| Compound | Space group | Functional | Result |
|---|---|---|---|
| Sr2MnAs2 | Cmc21, #36 | r2SCAN+rVV10 | average Bader volume of Sr 20.5 Å^3; average Bader volume of Mn 16.6 Å^3; average Bader volume of As 40.0 Å^3 |
| Ba2Au4InSi3 | P-4m2 | r2SCAN | average Bader volume of Ba 24.5 Å^3; average Bader volume of Au 25.3 Å^3; average Bader volume of In 20.2 Å^3; average Bader volume of Si 18.1 Å^3 |
| Sn4(C2O4)(PO4)2 | P21/c, #14 | r2SCAN | average Bader volume of Sn 24.3 Å^3; average Bader volume of C 5.3 Å^3; average Bader volume of P 2.8 Å^3; average Bader volume of O 16.1 Å^3 |
| Hf2FeCo | P4/mmm, #123 | r2SCAN | average Bader volume of Hf 14.0 Å^3; average Bader volume of Fe 17.2 Å^3; average Bader volume of Co 17.6 Å^3 |
| Mn3Se2S2 | P-1, #2 | r2SCAN | average Bader volume of Mn 11.2 Å^3; average Bader volume of Se 27.0 Å^3; average Bader volume of S 25.1 Å^3 |
| AlRhO3 | P63/mmc | r2SCAN | average Bader volume of Al 3.4 Å^3; average Bader volume of Rh 11.6 Å^3; average Bader volume of O 11.5 Å^3 |
| C10H10CrO5S | P-1, #2 | r2SCAN+rVV10 | average Bader volume of Cr 7.8 Å^3; average Bader volume of H 6.6 Å^3; average Bader volume of C 9.9 Å^3; average Bader volume of O 19.7 Å^3; average Bader volume of S 23.9 Å^3 |
| NiCr2GeO6 | R3, #146 | r2SCAN+U | average Bader volume of Ni 8.7 Å^3; average Bader volume of Cr 7.7 Å^3; average Bader volume of Ge 6.3 Å^3; average Bader volume of O 11.1 Å^3 |
| Ti4Fe3Cu | P4/mmm, #123 | r2SCAN | average Bader volume of Ti 10.2 Å^3; average Bader volume of Fe 16.8 Å^3; average Bader volume of Cu 17.1 Å^3 |
| La6CuAl | I4/mmm, #139 | r2SCAN | average Bader volume of La 33.3 Å^3; average Bader volume of Cu 27.4 Å^3; average Bader volume of Al 31.9 Å^3 |
| CaInGa | P63mc, #186 | r2SCAN | average Bader volume of Ca 14.7 Å^3; average Bader volume of In 30.3 Å^3; average Bader volume of Ga 26.9 Å^3 |
| LaNiRu | Imma, #74 | r2SCAN | average Bader volume of La 19.4 Å^3; average Bader volume of Ni 14.7 Å^3; average Bader volume of Ru 18.6 Å^3 |
| Pt2AuZn7 | P3m1, #156 | r2SCAN | average Bader volume of Pt 23.1 Å^3; average Bader volume of Au 22.7 Å^3; average Bader volume of Zn 13.4 Å^3 |
| Li2Mg2NiPtIn2 | P-4m2, #115 | r2SCAN | average Bader volume of Li 3.5 Å^3; average Bader volume of Mg 6.5 Å^3; average Bader volume of Ni 24.2 Å^3; average Bader volume of Pt 33.6 Å^3; average Bader volume of In 25.8 Å^3 |
| Cu2ZrTeSe2 | C2/m, #12 | r2SCAN | average Bader volume of Cu 14.4 Å^3; average Bader volume of Zr 14.1 Å^3; average Bader volume of Te 33.8 Å^3; average Bader volume of Se 28.4 Å^3 |
| Sr4YS5 | I4/m | r2SCAN+rVV10 | average Bader volume of Sr 18.5 Å^3; average Bader volume of Y 16.1 Å^3; average Bader volume of S 33.1 Å^3 |